According to HISS, BaSrPt [I4mm] has a unit cell volume (6 atoms) of 221.9 Å³ and a volume per atom of 36.98 Å³.